First-principles data

DFT (r2SCAN) run on Ga1 Mg3 Rh1 (Pmmn) finished: position of the reflectivity dip = 570 nm, R_min at the reflectivity dip = 55 %
DFT (r2SCAN) run on Co1 Ni1 Zn2 (P4/mmm) finished: position of the reflectivity dip = 470 nm, R_min at the reflectivity dip = 43 %
r²SCAN+rVV10 run on Cs1 H6 N2 Te1 (C2/c) finished: position of the reflectivity dip = 600 nm, R_min at the reflectivity dip = 8 %
DFT (r2SCAN) run on ScCu2P2 (P-3m1) finished: position of the reflectivity dip = 490 nm, R_min at the reflectivity dip = 30 %
DFT (r2SCAN) run on Ga1 Pd1 Sn1 (F-43m) finished: position of the reflectivity dip = 670 nm, R_min at the reflectivity dip = 53 %
DFT (r2SCAN) run on Sc3 Y2 (R-3m) finished: position of the reflectivity dip = 410 nm, R_min at the reflectivity dip = 43 %
DFT (r2SCAN) run on Ba3 In1 Rh1 (C2/m) finished: position of the reflectivity dip = 600 nm, R_min at the reflectivity dip = 44 %
DFT (r2SCAN) run on HfPd4Zn3 (Pmma) finished: position of the reflectivity dip = 520 nm, R_min at the reflectivity dip = 43 %
DFT (r2SCAN) run on MgAgIn (I4mm) finished: position of the reflectivity dip = 670 nm, R_min at the reflectivity dip = 69 %
r²SCAN+rVV10 run on La2 P1 S1 (Pmmn) finished: position of the reflectivity dip = 750 nm, R_min at the reflectivity dip = 2 %
DFT (r2SCAN) run on Mg2RhZn (Cmcm) finished: position of the reflectivity dip = 420 nm, R_min at the reflectivity dip = 44 %
DFT (r2SCAN) run on Au2 Ga1 Mg1 (P63/mmc) finished: position of the reflectivity dip = 410 nm, R_min at the reflectivity dip = 49 %